Simulation summary

[SCAN+rVV10] Ta2Ru5As (Pbam), (100) surface, 13.5 Å film (remark: doubtful: it includes the strain energy of another functional's geometry): surface energy = 3.0 J/m2
[r2SCAN meta-GGA] Cs2Pd3 (R-3m, rhombohedral), (0001) slab: surface energy = 0.0 J/m2